Calculated properties

r2SCAN predicts that NbLuO4 (No. 12) has a volume of the conventional unit cell of 354.8 Å³, a number of atoms in the cell of 24 and a volume per atom of 14.78 Å³.

r2SCAN predicts that BaTe2O6 (Cmcm) has a cell volume (Z = 4) of 530.6 Å³.

PBEsol gives Ga2MgSeSTe2 (No. 1) a unit cell volume of 191.5 Å³ and a number of formula units Z of 1.

PBEsol predicts that In4NAs3 (No. 25) has a unit cell volume of 194.9 Å³, a number of formula units Z of 1 and a volume per atom of 24.36 Å³.

PBEsol predicts that Sc3Ga2N5 (I4/mmm) has a unit-cell volume of 211.4 Å³ and a number of formula units Z of 2.

HSE06 gives CoNb2 (No. 140) a cell volume V of 182.1 Å³ and a number of formula units Z of 4.

PBEsol gives cementite-type Co3C a unit cell volume of 140.0 Å³, a number of atoms in the cell of 16 and a volume per atom of 8.750 Å³.

MACE-MPA-0+D3(BJ) (machine-learned potential) gives CaAl2HfO6 (R32) a unit cell volume (hexagonal axes, 30 atoms) of 295.6 Å³ and a volume per atom of 9.854 Å³.

HSEsol predicts that InRb2Br5 (No. 107) has a unit cell volume of 615.5 Å³ and a number of atoms in the cell of 16.

optB86b-vdW predicts that PbS (No. 63) has a cell volume V of 207.1 Å³, a number of atoms in the cell of 8 and a volume per atom of 25.89 Å³.

vdW-DF2 gives Al2Ga2AsSb3 (No. 5) a volume of the conventional unit cell of 498.2 Å³, a number of formula units Z of 2 and a volume per atom of 31.14 Å³.

PBE predicts that TaTi3Si2Ge2 (Pmmm) has a cell volume (8 atoms) of 126.1 Å³.